Computed values

DFT (r2SCAN) run on C2MoSc2 (space group C2/c) finished: nearest neighbours (Mo–C) = 2.02 Å, nearest neighbours (Sc–C) = 2.29 Å
r2SCAN+rVV10 run on CH4EuNaO7P2 (space group P21/c) finished: nearest neighbours (H–O) = 0.97 Å, nearest neighbours (H–C) = 1.09 Å, nearest neighbours (P–O) = 1.51 Å, nearest neighbours (Eu–O) = 2.29 Å, nearest neighbours (Na–O) = 2.33 Å
DFT (r2SCAN) run on TmBCO (space group Pmmm) finished: nearest neighbours (Cu–O) = 1.85 Å, nearest neighbours (Tm–O) = 2.35 Å, nearest neighbours (Ba–O) = 2.72 Å
DFT (r2SCAN) run on MgRhSc (space group Pnma) finished: nearest neighbours (Mg–Rh) = 2.65 Å, nearest neighbours (Sc–Rh) = 2.71 Å
DFT (r2SCAN) run on Ca7Sr5 (space group Pmm2) finished: nearest neighbours (Ca–Ca) = 3.91 Å, nearest neighbours (Sr–Sr) = 3.99 Å, nearest neighbours (Sr–Ca) = 4.01 Å
DFT (r2SCAN) run on Ir2NiRh2 (space group Immm) finished: nearest neighbours (Ir–Ir) = 2.56 Å, nearest neighbours (Ni–Rh) = 2.62 Å
DFT (r2SCAN) run on Y7Sc (space group Fm-3m) finished: nearest neighbours (Y–Sc) = 3.59 Å, nearest neighbours (Y–Y) = 3.59 Å
DFT (r2SCAN) run on BaPd2S3 (space group P41212) finished: nearest neighbours (Pd–S) = 2.30 Å, nearest neighbours (Ba–S) = 3.17 Å
r2SCAN+rVV10 run on SnSbBS4 (space group P21) finished: nearest neighbours (B–S) = 1.80 Å, nearest neighbours (Sb–S) = 2.48 Å, nearest neighbours (Sn–S) = 2.64 Å
r2SCAN+U run on Rb2Co3AcF12 (space group R-3) finished: nearest neighbours (Co–F) = 1.95 Å, nearest neighbours (Ac–F) = 2.54 Å, nearest neighbours (Rb–F) = 2.71 Å
r2SCAN+rVV10 run on Cl4I2PaRb2 (space group I4/mmm) finished: nearest neighbours (Pa–Cl) = 2.62 Å, nearest neighbours (Pa–I) = 3.05 Å, nearest neighbours (Rb–I) = 3.80 Å
DFT (r2SCAN) run on CaIn4Ni2Sr (space group Amm2) finished: nearest neighbours (Ni–In) = 2.65 Å, nearest neighbours (Ca–Ni) = 2.96 Å, nearest neighbours (Sr–Ni) = 2.98 Å
DFT (r2SCAN) run on GaNSbY4 (space group Cmcm) finished: nearest neighbours (Y–N) = 2.32 Å, nearest neighbours (Y–Ga) = 3.05 Å, nearest neighbours (Y–Sb) = 3.08 Å
DFT (r2SCAN) run on Cs2NaAu3F12 (space group R-3) finished: nearest neighbours (Au–F) = 1.93 Å, nearest neighbours (Na–F) = 2.28 Å, nearest neighbours (Cs–F) = 3.06 Å
DFT (r2SCAN) run on NbNi2P2 (space group P-3m1) finished: nearest neighbours (Ni–P) = 2.17 Å, nearest neighbours (Nb–P) = 2.60 Å
DFT (r2SCAN) run on GdVO4 (space group I41/a) finished: nearest neighbours (V–O) = 1.72 Å, nearest neighbours (Gd–O) = 2.39 Å